| Crystal | Space group | Theory | Remark | Result |
|---|---|---|---|---|
| CuFeSe2O8 | C2/m | r²SCAN | - | magnetic moment 0.00 μB per formula unit |
| TiOHCl | Pmm2 | PBEsol | another spin order may be lower | net magnetic moment 1.05 μB/formula unit |
| LaPdGe | P4/nmm | r²SCAN | - | magnetic moment 0.00 μB/formula unit |
| MnGeN2 | P63/mmc | r²SCAN | another spin order may be lower | total magnetic moment 2.85 μB per formula unit |
| Hf2VRu | P4/mmm | LDA | not the ground state | total magnetic moment per formula unit 0.00 μB |
| β-NiUO4 | - | r2SCAN+U | - | magnetic moment 0.00 μB per formula unit |
| half-Heusler TiFeSb | - | r2SCAN+rVV10 | - | magnetic moment per formula unit 1.0 μB |
| SrNiO2 | C2/c | r²SCAN | - | magnetic moment 0.00 μB per formula unit |
| Sr2TiRuO6 | Fm-3m | optB86b-vdW | - | total spin moment per formula unit 1.98 μB |
| LaNi4Ge | Cmmm | r²SCAN | - | magnetic moment 0.00 μB per formula unit |
| Fe5Ni4 | I4/mmm | r²SCAN | - | magnetic moment 17.02 μB per formula unit |
| NbV4Sn | F-43m | r²SCAN | - | total magnetic moment 1.09 μB/formula unit |
| Ra2CuSe | P3m1 | r²SCAN | - | magnetic moment per formula unit 0.00 μB |
| Na2Co(PO4)F | Pbcn | r2SCAN+U | - | magnetic moment per formula unit 0.00 μB |
| La2Pd2S5 | P42/m | r2SCAN+rVV10 | - | net moment 0.00 μB/formula unit |
| Ba8Zr3TiSe2S14 | C2/m | vdW-DF3-opt2 | - | total magnetic moment 0.00 μB per formula unit |